SrLu2S2H4 in I4/mmm by PBEsol -> unit cell volume 253.7 Å³, number of atoms in the cell 18
CuCo5 in P-62m by PBEsol -> unit cell volume 63.08 Å³, number of atoms in the cell 6
CuAu-I GaAlAs2 by LDA -> unit cell volume 88.62 Å³, number of formula units Z 1
InAu2Sb in Amm2 by PET-OMAD-S (machine-learned potential) -> unit cell volume 169.2 Å³, number of formula units Z 2
K2WTcO6 in R-3m by r²SCAN -> unit cell volume (hexagonal axes, 60 atoms) 729.0 Å³
BaCuF4 in Cmc21 by r²SCAN -> unit cell volume 344.6 Å³, number of formula units Z 4
ZrAgZn in P-6m2 by r²SCAN -> unit cell volume (3 atoms) 53.10 Å³
Hf2Ge in I4/mcm by SevenNet-l3i5 (machine-learned potential) -> unit cell volume (Z = 4) 233.4 Å³
pyrite-type nickel diphosphide by r²SCAN -> unit cell volume (Z = 4) 161.0 Å³
Sr2MgPd4Ge3 in P-4m2 by r²SCAN -> unit cell volume (10 atoms) 201.0 Å³, volume per atom 20.10 Å³
MnRhNiIn in Pmmm by r²SCAN -> unit cell volume 58.57 Å³, number of atoms in the cell 4
CePd6Bi in P4/mmm by r²SCAN -> unit cell volume (8 atoms) 139.5 Å³